DFT results

When electrons in La4YN5 (space group I4) is calculated with HSE06+SOC, the maximum power factor per unit relaxation time (PF/τ) at 300 K is 3.3 ×10¹⁰ W/(m K² s), the maximum power factor per unit relaxation time (PF/τ) at 600 K is 8.9 ×10¹⁰ W/(m K² s) and the maximum power factor per unit relaxation time (PF/τ) at 900 K is 16 ×10¹⁰ W/(m K² s).
When cubic Pt2Zn3Al (space group Fd-3m, No. 227) is calculated with r2SCAN (remark: metallic, and in good metals electrons carry most of the heat), the Pugh's ductility index (B/G) is 3.38, the vl is 4.21 km s⁻¹, the shear-wave speed cs is 1.94 km s⁻¹, the average sound velocity is 2.19 km s⁻¹, the Debye temp. is 262 K and the minimum lattice thermal conductivity is 0.73 W/m·K.
We ran LDA on tetragonal LiH2N (space group P-42_1m, No. 113) and found that its calculated band gap is 3.98 eV.
We ran r²SCAN+rVV10 on Bi2Se3 on phosphorene (remark: unreliable, as it has next to no gap) and found that its interlayer binding energy per unit area is 16.48 meV/Å², its interlayer distance is 3.376 Å and its interfacial dipole step ΔV is 0.024 eV.
When monoclinic AgGaOS (space group P2_1/c, No. 14) is calculated with r2SCAN, the largest linear electro-optic coefficient is 0.00 pm/V, the largest EO figure of merit n³r is 0.00 pm/V and the largest n³r divided by the dielectric constant along the field is 0.00 pm/V.
We ran PET-OMat-S (machine-learned potential) on orthorhombic Co4CP (space group Fddd, No. 70) and found that its lowest q = 0 optical phonon frequency ν_opt (minus sign if imaginary) is -225.5 cm^-1.
We ran r²SCAN+rVV10 on monoclinic Ca2In2Bi3 (space group C2/m, No. 12) and found that its mean Ca Bader volume is 16.3 Å^3, its mean In Bader volume is 28.9 Å^3 and its mean Bi Bader volume is 46.6 Å^3.
When tetragonal Ca4P2O(101) (space group I4/mmm, No. 139) (Ca-terminated, with P beneath, from the bulk band edges) is calculated with r2SCAN, the surface electron affinity χ is 1.36 eV.
When a sheet of Mo2SeTe3 (space group Cm) (3 layers) is calculated with rVV10, the cleaving energy is 0.48 J/m².
We ran r2SCAN on cubic LaAlF6 (space group Fm-3m, No. 225) and found that its enthalpy of formation is -4.10 eV/atom.
We ran r2SCAN on orthorhombic RbCdHfF7 (space group Cmcm, No. 63) and found that its number of 4p electrons per rubidium atom in filled states is 6.0, its centre of gravity of the occupied Rb 4p states with respect to the top of the valence band is -6.99 eV, its number of 4d electrons per cadmium atom in filled states is 10, its centre of gravity of the occupied Cd 4d states with respect to the top of the valence band is -4.54 eV, its number of 5d electrons per hafnium atom in filled states is 1.4 and its centre of gravity of the occupied Hf 5d states with respect to the top of the valence band is -2.92 eV.
We ran r2SCAN on orthorhombic BiTa2O6F (space group Imma, No. 74) (remark: has imaginary modes) and found that its frequency of the most unstable phonon mode is -156 cm^-1 and its highest lattice vibrational frequency is 911 cm^-1.
We ran r2SCAN on rhombohedral Mg3Fe9O15N (space group R3m, No. 160) and found that its shear modulus G is 76 GPa and its Young's modulus is 200 GPa.
When Cs2CuScI6 (space group Fm-3m) is calculated with r²SCAN+rVV10, the electron effective mass mn* (density of states) is 1.2 mₑ, the conduction band effective density of states Nc at 300 K is 3.3e+19 per cm³, the splitting between the lowest and second-lowest conduction bands is 0.04 eV, the hole effective mass mp* is 0.97 mₑ, the mh* (DOS) is 6.9 mₑ and the effective density of states for holes at T = 300 K is 4.6e+20 per cm³.
When p-type conduction in tetragonal NaAlGe (space group P4/nmm, No. 129) is calculated with HSE06+SOC, the maximum power factor per unit relaxation time (PF/τ) at 300 K is 18 ×10¹⁰ W/(m K² s), the maximum power factor per unit relaxation time (PF/τ) at 600 K is 36 ×10¹⁰ W/(m K² s) and the maximum power factor per unit relaxation time (PF/τ) at 900 K is 50 ×10¹⁰ W/(m K² s).
When trigonal PdRu6Sn4 (space group P3m1, No. 156) (P = 6 GPa) is calculated with vdW-DF2, the electronic density of states near the Fermi level (within about 0.4 eV) is 1.051 states/eV per atom, the spin polarisation near the Fermi level is -11.23 % and the maximum local spin moment is 1.040 μ_B.